r²SCAN with HSE06 band edges predicts that K on Ba's site in pseudowollastonite-type BaGeO3 in C2/c (site 4c at 0.25 0.25 0, in the growth that favours it most) (remark: further charges may be stable) has a defect formation energy at the valence band maximum (q = 0) of 1.76 eV and a defect formation energy at the valence band maximum (q = -1) of 3.29 eV.
r²SCAN with HSE06 band edges gives V on Ga's site in BaSr2GaO4F in I4/mcm (in the growth that favours it most) (remark: further charges may be stable) a defect formation energy at the valence band maximum (q = +2) of -5.85 eV, a defect formation energy at the valence band maximum (q = +1) of -3.09 eV, a defect formation energy at the valence band maximum (q = 0) of 0.67 eV, a defect formation energy at the valence band maximum (q = -1) of 5.70 eV, a defect formation energy at the valence band maximum (q = -2) of 11.77 eV and a defect formation energy at the valence band maximum (q = -3) of 18.01 eV.
r²SCAN+rVV10 with HSE06 band edges gives $\mathrm{In_{i}}$ in tetragonal In$_2$AlAs$_3$ in I$\bar{4}$m2 (in the growth that favours it most) a defect formation energy at the valence band maximum (q = +1) of 2.17 eV and a defect formation energy at the valence band maximum (q = 0) of 3.28 eV.
r²SCAN with HSE06 band edges gives interstitial Al in ZnAl2Se4 in I-4 (in the growth that favours it most) a defect formation energy at the valence band maximum (q = +1) of 0.34 eV, a defect formation energy at the valence band maximum (q = 0) of 3.59 eV and a defect formation energy at the valence band maximum (q = -1) of 6.90 eV.
r²SCAN with HSE06 band edges predicts that N on Si's site in LiSi2N3 in Cmc21 (in the growth that favours it most) has a defect formation energy at the valence band maximum (q = +1) of 7.07 eV, a defect formation energy at the valence band maximum (q = 0) of 8.86 eV, a defect formation energy at the valence band maximum (q = -1) of 10.97 eV, a defect formation energy at the valence band maximum (q = -2) of 14.88 eV and a defect formation energy at the valence band maximum (q = -3) of 19.05 eV.
r²SCAN with HSE06 band edges gives $\mathrm{Mg_{Ga}}$ in tetragonal Sr$_2$GaNbO$_6$ in I4/m (in the growth that favours it most) a defect formation energy at the valence band maximum (q = +1) of 1.13 eV and a defect formation energy at the valence band maximum (q = -1) of 2.01 eV.
r²SCAN+rVV10 with HSE06 band edges gives $\mathrm{H_{i}}$ in hexagonal Cs$_2$Ni$_3$S$_4$ in P6$_3$/mmc (in the growth that favours it most) a defect formation energy at the valence band maximum (q = 0) of 1.59 eV and a defect formation energy at the valence band maximum (q = -1) of 3.61 eV.
r²SCAN with HSE06 band edges predicts that $\mathrm{Va_{Ba}}$ in trigonal BaNbSbO$_6$ in P$\bar{3}$1c (in the growth that favours it most) (remark: further charges may be stable) has a defect formation energy at the valence band maximum (q = 0) of 5.72 eV, a defect formation energy at the valence band maximum (q = -1) of 5.89 eV and a defect formation energy at the valence band maximum (q = -2) of 7.35 eV.
r²SCAN with HSE06 band edges predicts that $\mathrm{La_{Ca}}$ in orthorhombic Ca$_3$AsN in Pnma (site 4c at 0.01 0.25 0.04, in the growth that favours it most) (remark: further charges may be stable) has a defect formation energy at the valence band maximum (q = +1) of -1.15 eV and a defect formation energy at the valence band maximum (q = -1) of 2.54 eV.
r²SCAN with HSE06 band edges predicts that interstitial Zr in HfZrO4 in P-4m2 (in the growth that favours it most) (remark: further charges may be stable) has a defect formation energy at the valence band maximum (q = +1) of -0.56 eV and a defect formation energy at the valence band maximum (q = 0) of 3.80 eV.
r²SCAN+rVV10 with HSE06 band edges gives $\mathrm{Va_{Mg}}$ in orthorhombic MgCdTe$_2$ in Pmc2$_1$ (in the growth that favours it most) (remark: further charges may be stable) a defect formation energy at the valence band maximum (q = +4) of 2.17 eV, a defect formation energy at the valence band maximum (q = +3) of 1.58 eV, a defect formation energy at the valence band maximum (q = +2) of 1.44 eV, a defect formation energy at the valence band maximum (q = 0) of 2.15 eV, a defect formation energy at the valence band maximum (q = -1) of 2.57 eV and a defect formation energy at the valence band maximum (q = -2) of 3.71 eV.
r²SCAN+rVV10 with HSE06 band edges gives $\mathrm{F_{Te}}$ in monoclinic LaSb$_3$Te$_6$ in P2$_1$/m (site 2e at 0.6 0.25 0.92, in the growth that favours it most) a defect formation energy at the valence band maximum (q = +1) of 1.07 eV, a defect formation energy at the valence band maximum (q = 0) of 1.46 eV and a defect formation energy at the valence band maximum (q = -1) of 1.86 eV.
r²SCAN with HSE06 band edges predicts that N on In's site in InAlN2 in Pna21 (in equilibrium with the phases into which the crystal would decompose) has a defect formation energy at the valence band maximum (q = +2) of 4.38 eV, a defect formation energy at the valence band maximum (q = +1) of 5.78 eV, a defect formation energy at the valence band maximum (q = 0) of 6.78 eV, a defect formation energy at the valence band maximum (q = -1) of 9.26 eV and a defect formation energy at the valence band maximum (q = -2) of 12.13 eV.
r²SCAN with HSE06 band edges gives Cu on Y's site in YCuSe2 in C2/m (in the growth that favours it most) (remark: further charges may be stable) a defect formation energy at the valence band maximum (q = -1) of 1.69 eV and a defect formation energy at the valence band maximum (q = -2) of 2.38 eV.
r²SCAN with HSE06 band edges predicts that $\mathrm{Al_{In}}$ in tetragonal Cu$_2$InAlS$_4$ in I$\bar{4}$ (in the growth that favours it most) has a defect formation energy at the valence band maximum (q = 0) of 0.06 eV.
r²SCAN+rVV10 with HSE06 band edges gives $\mathrm{F_{O}}$ in orthorhombic tungsten dichloride dioxide in Pmc2$_1$ (site 2a at 0 0.49 0.48, in equilibrium with the phases into which the crystal would decompose) (remark: further charges may be stable; Its formation energy is below zero at every Fermi level, so either the crystal takes up this defect in bulk, or a competing phase that would limit it isn't listed) a defect formation energy at the valence band maximum (q = +1) of -2.38 eV and a defect formation energy at the valence band maximum (q = -2) of 6.59 eV.
r²SCAN with HSE06 band edges predicts that C on O's site in CsNO2 in P3121 (in equilibrium with the phases into which the crystal would decompose) (remark: further charges may be stable) has a defect formation energy at the valence band maximum (q = 0) of 6.44 eV.
r²SCAN with HSE06 band edges gives $\mathrm{In_{Cd}}$ in tetragonal Mg$_2$CdZnS$_4$ in I$\bar{4}$2m (in the growth that favours it most) (remark: further charges may be stable) a defect formation energy at the valence band maximum (q = +1) of -1.98 eV and a defect formation energy at the valence band maximum (q = -1) of 4.46 eV.
r²SCAN with HSE06 band edges gives $\mathrm{H_{i}}$ in orthorhombic BaAuSF in Cmme (in the growth that favours it most) a defect formation energy at the valence band maximum (q = +1) of 0.87 eV, a defect formation energy at the valence band maximum (q = 0) of 2.23 eV and a defect formation energy at the valence band maximum (q = -1) of 3.63 eV.
r²SCAN with HSE06 band edges predicts that Ca on Bi's site in CaBi6V4O20 in P-1 (site 2i at 0.42 0.79 0.07, in the growth that favours it most) (remark: further charges may be stable) has a defect formation energy at the valence band maximum (q = +1) of 1.81 eV and a defect formation energy at the valence band maximum (q = -1) of 2.44 eV.
r²SCAN with HSE06 band edges gives $\mathrm{Va_{Al}}$ in cubic InAl$_3$P$_4$ in P$\bar{4}$3m (in the growth that favours it most) a defect formation energy at the valence band maximum (q = -3) of 7.78 eV.
r²SCAN with HSE06 band edges predicts that $\mathrm{Mg_{Bi}}$ in high-temperature monoclinic bismuth phosphate (in the growth that favours it most) (remark: further charges may be stable) has a defect formation energy at the valence band maximum (q = 0) of 2.26 eV and a defect formation energy at the valence band maximum (q = -1) of 3.48 eV.
r²SCAN with HSE06 band edges predicts that $\mathrm{Al_{Zn}}$ in trigonal Ca$_3$Cu$_2$Zn$_2$As$_4$ in P$\bar{3}$m1 (in the growth that favours it most) has a defect formation energy at the valence band maximum (q = +1) of 0.48 eV and a defect formation energy at the valence band maximum (q = 0) of 1.14 eV.
r²SCAN+rVV10 with HSE06 band edges predicts that $\mathrm{N_{P}}$ in monoclinic germanium phosphide in C2/m (site 4i at 0.34 0 0.32, in the growth that favours it most) has a defect formation energy at the valence band maximum (q = 0) of 1.62 eV and a defect formation energy at the valence band maximum (q = -2) of 4.34 eV.